| formula | symmetry | functional | remark | highest phonon wavenumber at q = 0 (without LO–TO splitting) [cm⁻¹] |
|---|---|---|---|---|
| TaWIr6 | P4/mmm | GGA-PBEsol | without LO-TO splitting | 208 |